Computed values

compound; space group; case; method; electronic heat capacity coefficient γ [mJ/(mol K²)]; observed
BaSr2RuSb2O6; P3m1, #156; biaxially strained by +2% in the (0001) plane; PBEsol+DMFT; 8.38; -
TiW4; I4/m, #87; -; PBEsol+DMFT; 6.950; -
FeCoSi; Pnma, #62; +2.4% biaxial strain parallel to (010), zero out-of-plane strain; PBEsol+DMFT; 23.844; -
Pt10NiPd; P2/m, #10; -; PBEsol+DMFT; 38.54; -
PdAgCuO4; Imma, #74; biaxially strained by +0.5% in the (001) plane; PBEsol+DMFT; 19.838; -
hcp Ru; P63/mmc, #194; uniaxial strain ∥ [11-20]: -1.5%; PBEsol+DMFT; 2.159; unstrained Ru (A3, P63/mmc): Sommerfeld coefficient 2.8 mJ/(mol K²)
ZrFeZn5; P4/mmm; -; PBEsol+DMFT; 41.510; -
Zr4Ir4FeCoNi2Al4; I-42m, #121; -; PBEsol+DMFT; 43.38; -
PtNi5; P-6m2, #187; biaxially strained by -1.5% in the (0001) plane; PBEsol+DMFT; 146.22; -
(001)-oriented HfZr2Ti2N5 surface; Immm, #71; film 15.6 angstroms in thickness; PBEsol+DMFT; 13.14; -
YCr2Si2; I4/mmm, #139; -; PBEsol+DMFT; 48.410; -
V2Mo5; C2/m, #12; -; PBEsol+DMFT; 10.689; -
B1 CoC; -; -; PBEsol+DMFT; 5.974; -
BaCu3O4; Cmmm, #65; uniaxial strain ∥ [001]: +0.75%; PBEsol+DMFT; 24.800; -
Al2CuGeO5; P3m1, #156; -; PBEsol+DMFT; 9.603; -
CoInAgCu2; Cmcm, #63; -; PBEsol+DMFT; 45.000; -
L12 Pd3Ag; -; -; PBEsol+DMFT; 11.860; -
Ru2Ni2GeSi; P4mm, #99; -; PBEsol+DMFT; 41.790; -
Ni2CuGa; P4/mmm, #123; -; PBEsol+DMFT; 2.700; -
Zr2TiAu; P4/mmm, #123; -; PBEsol+DMFT; 9.792; -
Ru2Co2CuAl5; P4/mmm, #123; -; PBEsol+DMFT; 7.19; -
MoSi2-type Cr2Al; -; uniaxial strain ∥ [001]: +1%; PBEsol+DMFT; 9.888; -
Mg6NiPtPd4; I4/mmm, #139; uniaxial ε_[001] = +1.6%, ε_⊥ = 0; PBEsol+DMFT; 9.14; -
Mg2RhIn; Cmcm; -; PBEsol+DMFT; 4.496; -